Formula & Symmetry & System & Theory & Remark & Result \\
\hline
Zr2PtNiGe4 & Pm & neutral point defect V_{Pt}, 32 atoms per supercell & GGA-PBEsol & doubtful: the cell, or its vacuum, may be too small for this result & DOS near EF (about ±0.4 eV) 0.569 states/eV per atom \\
La5NS4 & C2/m & point defect Zr_{La} (site 2 of 3), site fraction 1/15 & HSE06 hybrid DFT & - & DOS near EF (about ±0.4 eV) 0.352 states/eV per atom \\
Ti5Co6Ni & Immm & - & GGA-PBEsol & - & DOS near EF (about ±0.4 eV) 0.809 states/eV per atom \\
Ta5VSe4 & Cmmm & - & rVV10 & doubtful & DOS near EF (about ±0.4 eV) 0.550 states/eV per atom \\
ZrPt2Ni & P4/mmm & - & AM05 & - & DOS near EF (about ±0.4 eV) 0.388 states/eV per atom \\
Y3Al4Ge2 & P31m & point defect Sb_{Ge}, site fraction 1/6 & GGA-PBEsol & - & DOS near EF (about ±0.4 eV) 0.408 states/eV per atom \\
Ba3FeBi2O9 & P-3m1 & [11-20]–[1-100] shear strain: +4.5% & HSE06 hybrid DFT & - & DOS near EF (about ±0.4 eV) 0.061 states/eV per atom; near-EF spin polarization -38.35 %; highest spin magnetic moment among all atomic sites 4.088 μB; energy difference ΔE with respect to the unstrained lattice 6.997 meV per atom; shear component of the stress tensor 3.369 GPa \\
Ba4BiSe2 & I41/amd & neutral point defect V_{Bi}, 28 atoms per supercell & GGA-PBEsol & doubtful: the average over energy may be far from the value at the Fermi level itself, and can even change the other way & DOS near EF (about ±0.4 eV) 0.806 states/eV per atom \\
Nb3Ir4Ge4 & Immm & - & N12 & - & DOS near EF (about ±0.4 eV) 0.561 states/eV per atom \\
La4Y2Ge3Se3 & Cm & - & GGA-PBEsol & - & DOS near EF (about ±0.4 eV) 0.404 states/eV per atom; total-energy difference E − E(ordered C2/m) -3.720 meV per atom \\
TaRuP & Pnma & with the lattice vectors of TaFeP & GGA-PBEsol & - & DOS near EF (about ±0.4 eV) 0.287 states/eV per atom \\
Cu6MgGe & Cmmm & Cmmm order & GGA-PBEsol & - & DOS near EF (about ±0.4 eV) 0.267 states/eV per atom; total-energy difference E − E(ordered P4/mmm) 6.590 meV per atom \\
Ti5RuFe4 & P4/mmm & - & r2SCAN meta-GGA & - & DOS near EF (about ±0.4 eV) 0.310 states/eV per atom \\
Cu4SnPbS4Se2 & Cm & with the lattice vectors of Cu4PbGeS4Se2 & r2SCAN meta-GGA & - & DOS near EF (about ±0.4 eV) 0.332 states/eV per atom \\
WTiSi3C5 & P3m1 & - & HSE06 hybrid DFT & - & DOS near EF (about ±0.4 eV) 0.228 states/eV per atom \\
FeRhSe2 & P-4m2 & - & r²SCAN+D3(BJ) & - & DOS near EF (about ±0.4 eV) 0.516 states/eV per atom; GH 29.40 GPa; modulus of elasticity (Hill average) 73.57 GPa; elastic stiffness c11 141.0 GPa; elastic stiffness c12 74.39 GPa; elastic stiffness c13 21.46 GPa \\
Ir3PtGa4 & P4/mmm & neutral point defect Ga_{Pt}, 32 atoms per supercell & r²SCAN+D3(BJ)-ATM+SOC & - & DOS near EF (about ±0.4 eV) 0.308 states/eV per atom \\
ScIr2Ga4 & R-3m & - & r2SCAN meta-GGA & - & DOS near EF (about ±0.4 eV) 0.409 states/eV per atom \\
niobium subcarbide & Pbcn & - & mBEEF & - & DOS near EF (about ±0.4 eV) 0.502 states/eV per atom \\
HfGaAl2 & I4/mmm & neutral point defect V_{Hf}, 36 atoms per supercell & HSE06 hybrid DFT & - & DOS near EF (about ±0.4 eV) 0.277 states/eV per atom \\
Hf3Zr3Ru4Ir2 & P4/mmm & 1/1 superlattice & v2-sregTM & - & DOS near EF (about ±0.4 eV) 0.563 states/eV per atom \\
CrAu5 & Cmmm & -1.5% (001) biaxial strain & DFT-LDA & - & DOS near EF (about ±0.4 eV) 0.463 states/eV per atom; highest spin magnetic moment among all atomic sites 3.557 μB \\
Ag7AuIn2Sb & Cm & - & GGA-PBEsol & - & DOS near EF (about ±0.4 eV) 0.297 states/eV per atom \\
MgTi2Nb & P4/mmm & point defect Zr_{Ti}, site fraction 1/16 & GGA-PBEsol & - & DOS near EF (about ±0.4 eV) 1.255 states/eV per atom \\